First-principles data

| Compound | Symmetry | Method | Result |
|---|---|---|---|
| Tl2SnTeS2 | Cmcm, #63 | r2SCAN+rVV10 | cell volume 716.6 Å³; number of atoms in the cell 24 |
| Rb4HgS3 | Cc | r2SCAN+rVV10 | conventional cell volume 1074 Å³; number of atoms in the cell 32 |
| NaAgCr3O7 | Fmmm | PBE+U | cell volume (96 atoms) 1099 Å³ |
| SnSiO4 | P2_1, #4 | GGA-PBE | unit cell volume 199.8 Å³; number of formula units Z 2; volume per atom 16.65 Å³ |